Simulation summary

Formula  Space group  Theory  Remark  Total spin moment [μB per formula unit]
orthorhombic CrCu₃Te₂Se₂  Cmm2  HISS  another spin order may be lower  1.00
rhombohedral Ba₆Re₂N₆O  R3̄  r²SCAN  other calculations of this phase find no net moment  0.72
orthorhombic CuMnO₂F₂  Cmmm  r²SCAN  other calculations of this phase find no net moment  4.00
triclinic IrCl₂F₄  P1̄  HSE06  -  0.00